compound & space group & method & remark & result \\
\hline
LiIrGe & P4/nmm & r²SCAN & - & volume of the unit cell 100.5 Å³; number of atoms in the cell 6 \\
L10 NiFe & P4/mmm & EAM (force field) & - & cell volume V (Z = 1) 22.67 Å³ \\
TiSi$_{2}$TaC$_{4}$ & P3m1, no. 156 & PET-OMAD-S (machine-learned potential) & - & unit cell volume 95.56 Å³; number of atoms in the cell 8 \\
Pd & Im-3m & MEAM (force field) & - & unit cell volume (2 atoms) 28.20 Å³; volume per atom 14.10 Å³ \\
Pb$_{2}$BiTaO$_{6}$ & P4/mmm, no. 123 & PBE & - & unit cell volume 156.7 Å³; number of atoms in the cell 10; volume per atom 15.67 Å³ \\
In$_{2}$SbSe & P4/mmm, no. 123 & MACE-MPA-0 (machine-learned potential) & - & cell volume V (4 atoms) 108.8 Å³; volume per atom 27.20 Å³ \\
La2Rh9B6 & P6/mmm & r²SCAN & - & cell volume 235.8 Å³; number of atoms in the cell 17 \\
Cd4TeSe3 & P-43m & PBE & - & cell volume 251.2 Å³; number of formula units Z 1 \\
LaReSi2 & Cmcm & HSE12s & - & volume of the unit cell 308.7 Å³; number of formula units Z 4; volume per atom 19.30 Å³ \\
Ag3TeO3F3 & R3 & r²SCAN & - & unit cell volume (hexagonal axes) 424.9 Å³; number of atoms in the cell 30 \\
ordered ZrTe$_{0.5}$Se$_{0.5}$ & Amm2, no. 38 & HISS+SOC & - & volume of the unit cell (24 atoms) 517.6 Å³; volume per atom 21.57 Å³ \\
Ti2Ta5Mo & I4/mmm & HSE06 & - & unit cell volume (Z = 2) 277.1 Å³ \\
LiIrAs$_{2}$O$_{6}$ & R3, no. 146 & LDA & doubtful: it relaxed to a cell whose proportions differ from the given one's by over 8% & unit cell volume (hexagonal axes) 326.6 Å³; number of atoms in the cell 30 \\
monoclinic Cd4TeSeS2 & Cm & revPBE & - & unit cell volume 486.6 Å³; number of atoms in the cell 16; volume per atom 30.41 Å³ \\
anatase-type zirconia & - & r²SCAN & - & unit cell volume (12 atoms) 172.6 Å³ \\
B4N3P & Amm2 & GFN1-xTB (tight binding) & - & unit cell volume 119.2 Å³; number of atoms in the cell 16 \\
Fr$_{4}$ZnSb$_{2}$ & R-3m, no. 166 & PBEsol+SOC & - & volume of the conventional unit cell (hexagonal axes) 1093 Å³; number of atoms in the cell 21; volume per atom 52.04 Å³ \\
Ta$_{2}$ON$_{2}$ & P2/m, no. 10 & r²SCAN & - & unit cell volume 230.6 Å³; number of formula units Z 4; volume per atom 11.53 Å³ \\
NaAg2SbS3 & Cc & r2SCAN+rVV10 & - & unit-cell volume 628.6 Å³; number of formula units Z 4 \\
SrBi4Fe4TiO15 & Cm & r2SCAN+U & - & cell volume V (50 atoms) 677.0 Å³; volume per atom 13.54 Å³ \\
SbSe$_{2}$ & C2/m, no. 12 & r2SCAN+D3(BJ) & - & unit cell volume 339.0 Å³; number of atoms in the cell 12; volume per atom 28.25 Å³ \\
magnesium orthosilicate (Mg$_{2}$SiO$_{4}$) & Fd-3m, no. 227 & rigid-ion Morse (force field) & - & unit cell volume 542.0 Å³; number of formula units Z 8 \\
ZrTaIr$_{2}$Si$_{2}$ & Pmn2$_{1}$, no. 31 & PBEsol & - & cell volume (12 atoms) 181.8 Å³ \\
Cu4O3 & I41/amd & MACE-MPA-0 (machine-learned potential) & - & unit cell volume (28 atoms) 345.6 Å³; volume per atom 12.34 Å³ \\